Computed values

| crystal | space group | theory | spin-orbit-induced spin splitting in the valence band [meV] | spin splitting of the conduction band [meV] | spin-splitting strength α in the conduction band [eV Å] |
|---|---|---|---|---|---|
| GaSr₂SbS₅ | Cmc2₁, #36 | r²SCAN with spin–orbit coupling | 1 | 12 | 0.20 |